Calculated properties

According to DFT (r2SCAN), AsSc₆Sn₂ in P6̄2m has a 3d-projected local density of states at the Fermi level per eV per scandium atom of 1.08, a 5s-projected local density of states at the Fermi level per eV per tin atom of 0.004, a 5p-projected local density of states at the Fermi level per eV per tin atom of 0.14, a 4s-projected local density of states at the Fermi level per eV per arsenic atom of 0.019 and a 4p-projected local density of states at the Fermi level per eV per arsenic atom of 0.061.